r2SCAN meta-GGA run on MgBe2N2 (space group P-3m1) finished: elastic shear modulus = 182 GPa, elastic modulus (E) = 418 GPa
r2SCAN meta-GGA run on Ba3LaIn4 (space group P4/mmm) finished: elastic shear modulus = 17.0 GPa, elastic modulus (E) = 42.5 GPa, Poisson's ratio (μ) = 0.25, ρ = 5.70 g/cm^3, B = 28.7 GPa, elastic anisotropy (universal index) = 1.4
r2SCAN meta-GGA run on Co6AlGe (space group P4/mmm) finished: elastic shear modulus = 96 GPa, elastic modulus (E) = 248 GPa
r²SCAN+rVV10 run on Y3As2S (space group Immm) finished: elastic shear modulus = 61 GPa, elastic modulus (E) = 149 GPa
r2SCAN meta-GGA run on VCo2B4 (space group Immm) finished: elastic shear modulus = 212 GPa, elastic modulus (E) = 519 GPa, Poisson's ratio (μ) = 0.22, ρ = 6.55 g/cm^3, B = 309 GPa, elastic anisotropy (universal index) = 0.07
r2SCAN meta-GGA run on Sr4Pd5As3 (space group P-6m2) finished: elastic shear modulus = 30 GPa, elastic modulus (E) = 79 GPa
r²SCAN+U run on Na2UO2(BO3) (space group Cmcm) finished: elastic shear modulus = 45.5 GPa, elastic modulus (E) = 114 GPa, Poisson's ratio (μ) = 0.25, ρ = 5.42 g/cm^3, B = 63.5 GPa, elastic anisotropy (universal index) = 1.8
r2SCAN meta-GGA run on Bi11Sc12SbO36 (space group P1) finished: elastic shear modulus = 61 GPa, elastic modulus (E) = 150 GPa
r2SCAN meta-GGA run on Dy2NiGe6 (space group Cmce) finished: elastic shear modulus = 73 GPa, elastic modulus (E) = 177 GPa
r2SCAN meta-GGA run on TiVMn4Al2 (space group P4/mmm) finished: elastic shear modulus = 70 GPa, elastic modulus (E) = 165 GPa
r2SCAN meta-GGA run on Yb3Pt2Ga9 (space group Immm) finished: elastic shear modulus = 56.3 GPa, elastic modulus (E) = 140 GPa, Poisson's ratio (μ) = 0.24, ρ = 10.2 g/cm^3, B = 90.2 GPa, elastic anisotropy (universal index) = 0.23
r2SCAN meta-GGA run on Ti2SiN (space group P63/mmc) finished: elastic shear modulus = 122 GPa, elastic modulus (E) = 303 GPa, Poisson's ratio (μ) = 0.24, ρ = 4.68 g/cm^3, B = 192 GPa, elastic anisotropy (universal index) = 0.30
r2SCAN meta-GGA run on thortveitite-type In2Si2O7 finished: elastic shear modulus = 69 GPa, elastic modulus (E) = 182 GPa
r2SCAN meta-GGA run on L10 PtHg finished: elastic shear modulus = 36 GPa, elastic modulus (E) = 102 GPa
r²SCAN+rVV10 run on TiNi2Cu (space group Pmmn) finished: elastic shear modulus = 75 GPa, elastic modulus (E) = 199 GPa
r2SCAN meta-GGA run on TlAl(CO3)2 (space group R-3) finished: elastic shear modulus = 37 GPa, elastic modulus (E) = 94 GPa